MACE-MPA-0 (machine-learned potential) predicts that monoclinic KRbLaYTe₄ in #10 has a conventional cell volume (Z = 1) of 313.9 Å³. DFT (LDA) gives CuRh2Zn in I-4m2 a conventional cell volume of 101.3 Å³ and a number of formula units Z of 2. PET-OMat-S (machine-learned potential) predicts that orthorhombic TaVAu₄Ni₂ in #21 has a conventional cell volume (16 atoms) of 248.0 Å³. PET-OMat-S (machine-learned potential) gives tetragonal SrCuAgTe₂ in #119 a conventional cell volume (10 atoms) of 264.8 Å³. DFT (r2SCAN) gives Zr4C3Si in P63/mmc a conventional cell volume of 234.9 Å³ and a number of formula units Z of 2. DFT (PBEsol) predicts that orthorhombic Sr₂Pb₂SiGe in #74 has a conventional cell volume of 706.6 Å³ and a number of formula units Z of 4. rev-vdW-DF2 predicts that YZr5C2N in P3m1 has a conventional cell volume of 156.2 Å³ and a number of atoms in the cell of 9. PET-OMat-S (machine-learned potential) predicts that tetragonal Ti₆PtPd in #123 has a conventional cell volume (8 atoms) of 129.1 Å³.